DFT results

With r2SCAN+rVV10, we obtain for monoclinic Cs$_{2}$Li$_{2}$SnBr$_{6}$ (C2/m, #12) a hole mass (at 4° from c) of 1.0 m_e, a hole mass (along b) of 1.2 m_e and a hole mass (at 4° from the normal to the bc plane) of 9.3 m_e.
With r2SCAN+U, we obtain for monoclinic Sr$_{2}$NiIrO$_{6}$ (P2$_{1}$/c, #14) a hole mass (normal to the ab plane) of 3.2 m_e, a hole mass (along b) of 9.2 m_e and a hole mass (along a) of 13 m_e.
With r2SCAN+rVV10, we obtain for trigonal KTlCdBr$_{6}$ (P312, #149) a hole mass (in the ab plane) of 3.0 m_e and a hole mass (along c) of 18 m_e.
With r2SCAN+rVV10, we obtain for Hg(ClO3)(OH) (Pbcm) a hole mass (along c) of 2.2 m_e, a hole mass (along b) of 3.5 m_e and a hole mass (along a) of 8.1 m_e.
Calculations on triclinic PdClF$_{2}$ (P1, #1) with r2SCAN yield a hole mass (at 3° from [101]) of 0.65 m_e and a hole mass (at 3° from [110]) of 0.85 m_e.
Calculations on orthorhombic NaCuZrS$_{3}$ (Cmcm, #63) with r2SCAN yield a hole mass (along a) of 0.30 m_e and a hole mass (along c) of 0.98 m_e.
Calculations on orthorhombic Ni$_{6}$OF$_{11}$ (Amm2, #38) with r2SCAN+U yield a hole mass (along a) of 1.1 m_e.
Calculations on tetragonal Ba$_{6}$Cu$_{3}$N$_{5}$ (P4$_{2}$mc, #105) with r2SCAN yield a hole mass (in the ab plane) of 3.0 m_e and a hole mass (along c) of 1.7 m_e.
Calculations on orthorhombic Fe$_{2}$GeO$_{5}$ (Cmcm, #63) with r2SCAN+U yield a hole mass (along a) of 1.5 m_e, a hole mass (along b) of 3.7 m_e and a hole mass (along c) of 8.3 m_e.
Calculations on monoclinic Rb$_{2}$PO$_{3}$ (C2/m, #12) with r2SCAN yield a hole mass (at 10° from c) of 1.6 m_e, a hole mass (along b) of 13 m_e and a hole mass (at 10° from the normal to the bc plane) of 31 m_e.
Calculations on Cs2WBr4F2 (No. 139) with r2SCAN+U+rVV10 yield a hole mass (in the ab plane) of 1.6 m_e.
Calculations on trigonal CaNpZrO$_{6}$ (P-31c, #163) with r2SCAN yield a hole mass (along c) of 49 m_e.
With r2SCAN, we obtain for orthorhombic MgCdS$_{2}$ (Pmn2$_{1}$, #31) a hole mass (along a) of 0.36 m_e, a hole mass (along c) of 3.6 m_e and a hole mass (along b) of 8.5 m_e.
With r2SCAN+U+rVV10, we obtain for Co(AsF6)2 (P-1) a hole mass (along a) of 17 m_e.
With r2SCAN+U, we obtain for EuFe4Cm3O12 (Pm) a hole mass (along b) of 4.5 m_e, a hole mass (at 12° from the normal to the bc plane) of 6.9 m_e and a hole mass (at 12° from c) of 7.9 m_e.
With r2SCAN+rVV10, we obtain for monoclinic K$_{2}$NaSmCl$_{6}$ (P2$_{1}$/c, #14) a hole mass (at 14° from the normal to the ab plane) of 6.2 m_e, a hole mass (along b) of 17 m_e and a hole mass (at 14° from a) of 22 m_e.